Simulation summary

CoNi₂Si₆ [Immm, No. 71]; GFN1-xTB (tight binding); unit cell volume (18 atoms): 259.0 Å³
Y₂InSn₃ [Cmmm, No. 65]; DFT-r2SCAN; unit cell volume: 310.6 Å³; number of formula units Z: 2
Hf2TaC2P [P63mc]; DFT-r2SCAN; unit cell volume (Z = 2): 163.6 Å³
Y₄Mg₃ [P6/mmm, No. 191]; DFT-r2SCAN; unit cell volume: 202.7 Å³; number of formula units Z: 1